At the r2SCAN meta-GGA level, layered LiO2Rh (No. 166) shows a magnetic moment of 0.00 μB per formula unit.
At the r2SCAN meta-GGA level, CaCrLuO4 (No. 63) shows a total spin moment per formula unit of 0.00 μB.
At the HSE06 hybrid DFT level, Br2Cl4Cs2V (No. 139) shows a net magnetic moment of 1.00 μB per formula unit.
At the r2SCAN+U level, K3O9ThU2 (No. 156) shows a magnetic moment per formula unit of 1.00 μB.
At the r2SCAN meta-GGA level, Ti4GeN2 (Cmcm) shows a net magnetic moment of 0.00 μB/formula unit.
At the GGA-PBEsol level, As3Fe3Ta2Ti (No. 38) (remark: another spin order may be lower) shows a total magnetic moment per formula unit of 0.80 μB.
At the DFT-LDA level, O7Si2Tl6 (No. 148) shows a magnetic moment per formula unit of 0.00 μB.
At the HSE06+D3 level, cubic Br3GeRb (No. 221) shows a net moment of 0.00 μB/formula unit.
According to GGA-PBE, BaBiY (No. 139) has a net magnetic moment of 0.82 μB per formula unit.
According to GGA-PBE, BIrNb (No. 62) has a net magnetic moment of 0.00 μB per formula unit.
According to r2SCAN+rVV10, Hg2UO4 (P2/m) has a magnetic moment of 0.00 μB/formula unit.
According to r2SCAN+rVV10, CrInO3 (No. 161) (remark: the magnetic order is undecided) has a total spin moment of 3.0 μB/formula unit.
According to r2SCAN meta-GGA, WMo2N (C2221) has a magnetic moment of 0.00 μB/formula unit.
According to HSEsol, La2NiO7Sr2 (No. 5) has a net magnetic moment of 0.00 μB/formula unit.
According to r2SCAN meta-GGA, GaNi4Si (No. 11) has a total spin moment of 0.00 μB per formula unit.
According to r2SCAN meta-GGA, Cr4S3Se3 (No. 146) has a net moment per formula unit of 0.00 μB.
At the r2SCANh level, O32RaSc16Zn7 (No. 8) shows a net moment of 0.00 μB/formula unit.
At the DFT-LDA level, Fe3GaZn2 (No. 191) (remark: not the ground state) shows a net magnetic moment of 0.00 μB/formula unit.
At the r2SCAN meta-GGA level, ErPdSb (F-43m) (remark: 4f moments left out) shows a total magnetic moment of 0.00 μB/formula unit.
At the r2SCAN meta-GGA level, FeSi2 (No. 12) shows a magnetic moment of 0.10 μB/formula unit.
According to r2SCAN+rVV10, ThNi2P2 (P4/nmm) has a net moment per formula unit of 0.00 μB.
At the r2SCAN meta-GGA level, Fe2PSe3 (No. 6) shows a total magnetic moment of 0.00 μB per formula unit.
According to r2SCAN meta-GGA, O6RbTeV (No. 5) has a total spin moment per formula unit of 0.00 μB.
At the r2SCAN meta-GGA level, Fe3Ir12Rh (No. 123) shows a net moment of 0.00 μB/formula unit.
At the DFT-LDA level, Ti2FeN (R-3m) shows a total magnetic moment per formula unit of 0.18 μB.
According to r2SCAN meta-GGA, Mo2Ni3P (No. 194) has a total spin moment of 1.24 μB per formula unit.
According to SCAN, rutile CrO2 (No. 136) has a net magnetic moment of 2.00 μB/formula unit.
At the r2SCAN+rVV10 level, L12 CoNi3 (No. 221) shows a magnetic moment of 4.20 μB per formula unit.
At the r2SCAN meta-GGA level, orthorhombic GaLiS2 shows a total magnetic moment of 0.00 μB per formula unit.
At the r2SCAN meta-GGA level, LiCuFe2Se4 (Fmm2) shows a magnetic moment per formula unit of 0.00 μB.
According to DFT-LDA, AlCoTi2 (No. 216) (remark: another spin order may be lower) has a total spin moment of 1.97 μB/formula unit.
At the r2SCAN meta-GGA level, Cs7Th6Cl31 (R-3) shows a net magnetic moment of 0.00 μB/formula unit.